{"compound": "WC-type NbN", "space_group": "P-6m2", "method": "DFT-r2SCAN", "absolute entropy at 298.15 K [J/(mol K)]": 28.22, "measured": "NbN (phase not stated): standard entropy = 8.25 cal/(mol K) (298 K)"}
{"compound": "CoIn2Sc3", "space_group": "P4/mmm", "system": "external pressure of 15 GPa", "method": "PBEsol+DMFT", "Sommerfeld coefficient γ [mJ/(mol K²)]": 12.720}
{"compound": "Sc4SnSbTe2", "space_group": "P2/m", "method": "r²SCAN+rVV10", "energy above hull (E_hull) [meV/atom]": 24, "atomization energy per atom [eV/atom]": 4.67, "density of states at the Fermi energy [per eV per atom]": 0.30, "bare Sommerfeld coefficient [mJ/(mol K²)]": 5.60, "crystallographic density Dx [g/cc]": 5.54, "formation enthalpy with spin-orbit coupling [eV/atom]": -1.153}
{"compound": "Ga2Y3", "space_group": "P4/mbm", "method": "DFT-r2SCAN", "energy above hull (E_hull) [meV/atom]": 30, "atomization energy per atom [eV/atom]": 4.23, "density of states at the Fermi energy [per eV per atom]": 0.77, "bare Sommerfeld coefficient [mJ/(mol K²)]": 9.05, "crystallographic density Dx [g/cc]": 5.31}
{"compound": "In2O7Si2", "space_group": "C2/m", "method": "PET-OMAD-S (machine-learned potential)", "coefficient of linear expansion at 300 K averaged over the three principal axes [×10⁻⁶ K⁻¹]": 2.596, "Grüneisen γ(300 K)": 0.509, "Cp(300 K) [J/(mol K)]": 190.4, "absolute entropy at 298.15 K [J/(mol K)]": 190.9}
{"compound": "GaPd7", "space_group": "Fm-3m", "method": "PBEsol+DMFT", "Sommerfeld coefficient γ [mJ/(mol K²)]": 27.624}
{"compound": "C54 TiSi2", "space_group": "Fddd", "system": "+2.25% shear strain between [100] and [001]", "method": "PBEsol+DMFT", "Sommerfeld coefficient γ [mJ/(mol K²)]": 2.874, "measured": "unstrained TiSi2 (face-centred orthorhombic, Fddd): Sommerfeld coefficient = 3.36 mJ/(mol K²) (single crystal, low-temperature heat capacity)"}
{"compound": "HfCo5", "space_group": "F-43m", "method": "DFT-r2SCAN", "energy above hull (E_hull) [meV/atom]": 45, "atomization energy per atom [eV/atom]": 5.12, "density of states at the Fermi energy [per eV per atom]": 0.97, "bare Sommerfeld coefficient [mJ/(mol K²)]": 13.74, "crystallographic density Dx [g/cc]": 10.49, "formation enthalpy with spin-orbit coupling [eV/atom]": -0.127}
{"compound": "Ag3Ba4Pt", "space_group": "Pmm2", "method": "DFT-r2SCAN", "energy above hull (E_hull) [meV/atom]": 34, "atomization energy per atom [eV/atom]": 3.22, "density of states at the Fermi energy [per eV per atom]": 0.70, "bare Sommerfeld coefficient [mJ/(mol K²)]": 13.28, "crystallographic density Dx [g/cc]": 6.45, "formation enthalpy with spin-orbit coupling [eV/atom]": -0.397}
{"compound": "AlAsGaSb", "space_group": "P3m1", "method": "PET-OMAD-S (machine-learned potential)", "lowest Γ-point phonon frequency excluding acoustic modes (imaginary reported as negative) [cm-1]": 51.76, "coefficient of linear expansion at 300 K averaged over the three principal axes [×10⁻⁶ K⁻¹]": 6.241, "in-plane (⊥ c) coefficient of linear thermal expansion at 300 K [×10⁻⁶ K⁻¹]": 10.15, "linear expansion coefficient α∥c at 300 K [×10⁻⁶ K⁻¹]": -1.586, "Grüneisen γ(300 K)": 0.699, "Cp(300 K) [J/(mol K)]": 92.80}
{"compound": "AsSb3Sn2Zn2", "space_group": "C2", "method": "r²SCAN+rVV10", "vibrational contribution to the entropy at 50 K [J/(mol K)]": 52.8, "vibrational contribution to the entropy at 100 K [J/(mol K)]": 130.4, "vibrational contribution to the entropy at 200 K [J/(mol K)]": 245.6, "vibrational contribution to the entropy at 298 K [J/(mol K)]": 320.0, "vibrational contribution to the entropy at 600 K [J/(mol K)]": 456.0, "vibrational contribution to the entropy at 1000 K [J/(mol K)]": 557.6}
{"compound": "Ba2LaMg9", "space_group": "R-3m", "method": "DFT-r2SCAN", "energy above hull (E_hull) [meV/atom]": 50, "atomization energy per atom [eV/atom]": 2.01, "density of states at the Fermi energy [per eV per atom]": 0.81, "bare Sommerfeld coefficient [mJ/(mol K²)]": 22.9, "crystallographic density Dx [g/cc]": 2.91}
{"compound": "CoGaGe", "space_group": "P4/nmm", "system": "(001) facet, 10.9 Å thick layer", "method": "PBEsol+DMFT", "Sommerfeld coefficient γ [mJ/(mol K²)]": 12.294}
{"compound": "CaPd6Si4", "space_group": "P-6m2", "method": "DFT-r2SCAN", "energy above hull (E_hull) [meV/atom]": 0.0, "atomization energy per atom [eV/atom]": 4.87, "density of states at the Fermi energy [per eV per atom]": 0.28, "bare Sommerfeld coefficient [mJ/(mol K²)]": 7.3, "crystallographic density Dx [g/cc]": 7.79}
{"compound": "As2HfNi2", "space_group": "P-3m1", "method": "PBEsol+DMFT", "Sommerfeld coefficient γ [mJ/(mol K²)]": 7.485}
{"compound": "Mg2Pd9Sn", "space_group": "P4/mmm", "method": "DFT-r2SCAN", "energy above hull (E_hull) [meV/atom]": 15, "atomization energy per atom [eV/atom]": 4.10, "density of states at the Fermi energy [per eV per atom]": 0.88, "bare Sommerfeld coefficient [mJ/(mol K²)]": 24.8, "crystallographic density Dx [g/cc]": 10.06, "formation enthalpy with spin-orbit coupling [eV/atom]": -0.462}
{"compound": "glassy (HfO2)0.785(Y2O3)0.105(SiO2)0.11", "method": "r²SCAN+rVV10", "remark": "a learned potential made the glass", "phonon entropy at 300 K [k_B per atom]": 2.38, "zero-point energy [meV/atom]": 70.0}
{"compound": "HgP2", "space_group": "Pna21", "method": "PET-OMAD-S (machine-learned potential)", "lowest Γ-point phonon frequency excluding acoustic modes (imaginary reported as negative) [cm-1]": 41.19, "coefficient of linear expansion at 300 K averaged over the three principal axes [×10⁻⁶ K⁻¹]": 12.23, "Grüneisen γ(300 K)": 1.397, "Cp(300 K) [J/(mol K)]": 67.26, "absolute entropy at 298.15 K [J/(mol K)]": 98.85}
{"compound": "Ca2Se3Sr", "space_group": "P-3m1", "method": "DFT-r2SCAN", "absolute entropy at 298.15 K [J/(mol K)]": 220.02}
{"compound": "face-centered cubic Li", "method": "DFT-r2SCAN", "energy above hull (E_hull) [meV/atom]": 0.0, "atomization energy per atom [eV/atom]": 1.58, "density of states at the Fermi energy [per eV per atom]": 0.47, "bare Sommerfeld coefficient [mJ/(mol K²)]": 1.10, "crystallographic density Dx [g/cc]": 0.55, "measured": "density = 0.5445 g/cm³ (ccp, 78 K); Li (Im-3m): cohesive energy = 38.4 kcal/mol (heat of sublimation); Li (phase not stated): Sommerfeld coefficient = 1.7 mJ/(mol K²) (low temperature, low-temperature heat capacity)"}
{"compound": "NiS6F2", "space_group": "C2/m", "method": "r²SCAN+rVV10", "heat capacity at constant volume (50 K) [J/(mol K)]": 49.5, "heat capacity at constant volume (100 K) [J/(mol K)]": 103.5, "heat capacity at constant volume (200 K) [J/(mol K)]": 164.7, "heat capacity at constant volume (298 K) [J/(mol K)]": 191.7, "heat capacity at constant volume (600 K) [J/(mol K)]": 215.1, "heat capacity at constant volume (1000 K) [J/(mol K)]": 220.5}
{"compound": "PtPb2", "space_group": "I4/mcm", "method": "DFT-r2SCAN", "energy above hull (E_hull) [meV/atom]": 61, "atomization energy per atom [eV/atom]": 3.94, "density of states at the Fermi energy [per eV per atom]": 0.48, "bare Sommerfeld coefficient [mJ/(mol K²)]": 3.36, "crystallographic density Dx [g/cc]": 14.15, "formation enthalpy with spin-orbit coupling [eV/atom]": -0.094}
{"compound": "Bi3CaRh", "space_group": "Amm2", "method": "r²SCAN+rVV10", "energy above hull (E_hull) [meV/atom]": 121, "atomization energy per atom [eV/atom]": 3.53, "density of states at the Fermi energy [per eV per atom]": 0.49, "bare Sommerfeld coefficient [mJ/(mol K²)]": 5.75, "crystallographic density Dx [g/cc]": 9.35, "formation enthalpy with spin-orbit coupling [eV/atom]": -0.368}
{"compound": "N2O6Pt", "space_group": "P21/c", "method": "r²SCAN+rVV10", "vibrational contribution to the entropy at 50 K [J/(mol K)]": 16.2, "vibrational contribution to the entropy at 100 K [J/(mol K)]": 47.7, "vibrational contribution to the entropy at 200 K [J/(mol K)]": 106.2, "vibrational contribution to the entropy at 298 K [J/(mol K)]": 153.9, "vibrational contribution to the entropy at 600 K [J/(mol K)]": 265.5, "vibrational contribution to the entropy at 1000 K [J/(mol K)]": 366.3}